beta-Mn-type Mo3Co2N
functional: r²SCAN with spin–orbit coupling
orbital moment of Mo for a-axis magnetisation: -0.002 Bohr magnetons
orbital moment of Co for a-axis magnetisation: 0.087 Bohr magnetons

RbKVCl6 [C2, monoclinic]
functional: r²SCAN with spin–orbit coupling
μ_orb of V (spins ∥ b): -0.007 Bohr magnetons
m_orb(V) for M ∥ [1 0 0.35]: -0.032 Bohr magnetons

CrFeAl2 [Fm-3m, cubic]
functional: r²SCAN with spin–orbit coupling
orbital moment of Cr for a-axis magnetisation: -0.002 Bohr magnetons
orbital moment of Fe for a-axis magnetisation: 0.009 Bohr magnetons

HfCo4Zn [F-43m]
functional: r²SCAN with spin–orbit coupling
orbital moment of Hf for a-axis magnetisation: -0.026 Bohr magnetons
orbital moment of Co for a-axis magnetisation: 0.084 Bohr magnetons

Ti2TaNb [F-43m, cubic]
functional: r²SCAN with spin–orbit coupling
orbital moment of Ta for a-axis magnetisation: -0.021 Bohr magnetons
orbital moment of Nb for a-axis magnetisation: -0.024 Bohr magnetons

Cu2Cr3TiSe8 [R-3m]
functional: r²SCAN with spin–orbit coupling
orbital moment μ_L of Cu for spins parallel to the c axis: 0.005 Bohr magnetons
orbital moment of Cu for a-axis magnetisation: 0.006 Bohr magnetons

Mn2FeSnN [P4/mmm, tetragonal]
functional: r²SCAN with spin–orbit coupling
orbital moment μ_L of Fe for spins parallel to the c axis: 0.071 Bohr magnetons
orbital moment μ_L of N for spins parallel to the c axis: -0.001 Bohr magnetons
orbital moment of N for a-axis magnetisation: 0.003 Bohr magnetons

Co2RhGa4 [I4/mmm, tetragonal]
functional: r²SCAN with spin–orbit coupling
orbital moment of Co for a-axis magnetisation: 0.049 Bohr magnetons

Co2Ni5Ir [Immm, orthorhombic]
functional: r²SCAN with spin–orbit coupling
orbital moment μ_L of Co for spins parallel to the c axis: 0.082 Bohr magnetons

Na3MoCl6 [P-31c, trigonal]
functional: r²SCAN with spin–orbit coupling
orbital moment μ_L of Mo for spins parallel to the c axis: -0.055 Bohr magnetons
μ_orb of Mo (spins ∥ [1 −1 0]): -0.055 Bohr magnetons

Sc2Co2Si [C2/c, monoclinic]
functional: r²SCAN with spin–orbit coupling
μ_orb of Sc (spins ∥ b): -0.001 Bohr magnetons
μ_orb of Co (spins ∥ b): 0.036 Bohr magnetons

FeCrF6 [R-3, rhombohedral]
functional: r²SCAN with spin–orbit coupling
orbital moment μ_L of Cr for spins parallel to the c axis: -0.029 Bohr magnetons
orbital moment of Cr for a-axis magnetisation: -0.030 Bohr magnetons

Co3In2S2 [R-3m, rhombohedral]
functional: r²SCAN with spin–orbit coupling
μ_orb of Co (spins ∥ [110]): 0.036 Bohr magnetons

MnNi2Al5 [I4/mmm]
functional: r²SCAN with spin–orbit coupling
orbital moment μ_L of Ni for spins parallel to the c axis: 0.005 Bohr magnetons
orbital moment of Ni for a-axis magnetisation: 0.002 Bohr magnetons

YTaCo2 [P4/mmm]
functional: r²SCAN with spin–orbit coupling
orbital moment μ_L of Co for spins parallel to the c axis: 0.066 Bohr magnetons
orbital moment of Co for a-axis magnetisation: 0.068 Bohr magnetons

VPd9Au2 [P4/mmm]
functional: r²SCAN with spin–orbit coupling
orbital moment μ_L of Au for spins parallel to the c axis: 0.006 Bohr magnetons
orbital moment of Au for a-axis magnetisation: 0.006 Bohr magnetons

NbNi14Sn [P4/mmm]
functional: r²SCAN with spin–orbit coupling
orbital moment μ_L of Nb for spins parallel to the c axis: -0.004 Bohr magnetons
μ_orb of Nb (spins ∥ b): -0.003 Bohr magnetons

Sr2AuRhO6 [C2/m]
functional: r²SCAN with spin–orbit coupling
μ_orb of Rh (spins ∥ b): 0.054 Bohr magnetons

Sc5HfCo6 [Cmmm, orthorhombic]
functional: r²SCAN with spin–orbit coupling
μ_orb of Hf (spins ∥ b): -0.015 Bohr magnetons

CaLa2Co2 [Cmmm, orthorhombic]
functional: r²SCAN with spin–orbit coupling
orbital moment of Ca for a-axis magnetisation: 0.000 Bohr magnetons
orbital moment of Co for a-axis magnetisation: 0.062 Bohr magnetons
orbital moment μ_L of Ca for spins parallel to the c axis: 0.002 Bohr magnetons
orbital moment μ_L of Co for spins parallel to the c axis: 0.061 Bohr magnetons

FeNiCu [P4/nmm, tetragonal]
functional: r²SCAN with spin–orbit coupling
orbital moment μ_L of Ni for spins parallel to the c axis: 0.033 Bohr magnetons
orbital moment of Ni for a-axis magnetisation: 0.040 Bohr magnetons

CaFeRuB2 [I-4m2, tetragonal]
functional: r²SCAN with spin–orbit coupling
orbital moment μ_L of Fe for spins parallel to the c axis: 0.023 Bohr magnetons
orbital moment μ_L of Ru for spins parallel to the c axis: 0.009 Bohr magnetons
orbital moment of Ru for a-axis magnetisation: 0.013 Bohr magnetons

RbVP2O7 [P2_1/c, monoclinic]
functional: r²SCAN with spin–orbit coupling
μ_orb of V (spins ∥ b): -0.031 Bohr magnetons

MnPd4In3 [P4/mmm]
functional: r²SCAN with spin–orbit coupling
orbital moment μ_L of Mn for spins parallel to the c axis: 0.007 Bohr magnetons
orbital moment μ_L of Pd for spins parallel to the c axis: 0.004 Bohr magnetons
orbital moment of Mn for a-axis magnetisation: 0.006 Bohr magnetons
orbital moment of Pd for a-axis magnetisation: 0.004 Bohr magnetons